Computed values

orthorhombic Li1 Mg1 Na1 O4 (space group Imma) | r2SCANh | volume 10.5 Å³/atom